Computed values

crystal & symmetry & functional & result \\
\hline
CsCuHfSe$_2$S & Cmcm & r2SCAN & unit cell volume 612.2 Å³; number of formula units Z 4; volume per atom 25.51 Å³ \\
RaAc2S4 & I-42d & r2SCAN & unit cell volume (Z = 4) 791.6 Å³ \\
molybdenum diarsenide & C2/m & r²SCAN+D3(BJ) & unit cell volume 200.0 Å³; number of formula units Z 4 \\
tantalum & P6$_3$/mmc & r2SCAN & unit cell volume 222.7 Å³; number of atoms in the cell 12 \\
IrSnSe$_4$ & P2/m & rVV10 & unit cell volume (6 atoms) 140.7 Å³; volume per atom 23.45 Å³ \\
CaLa$_3$Sb$_2$ & I4mm & r2SCAN & unit cell volume (Z = 2) 391.8 Å³ \\
LiCu$_2$VSe$_4$ & P-42m & HSE06 & unit cell volume (Z = 1) 197.7 Å³ \\
MgZrAg & P4/nmm & PET-OMat-S (machine-learned potential) & unit cell volume 124.6 Å³; number of formula units Z 2 \\
NbNi6Te2 & I4mm & r2SCAN & unit cell volume 266.8 Å³; number of atoms in the cell 18 \\
EuS & Fm-3m & MACE-MPA-0 (machine-learned potential) & unit cell volume 201.0 Å³; number of atoms in the cell 8 \\
Co$_4$Al$_3$Ge & Pmmm & r2SCAN & unit cell volume (Z = 1) 91.84 Å³ \\
Ta$_4$NiPt & I422 & PBEsol & unit cell volume 195.4 Å³; number of atoms in the cell 12 \\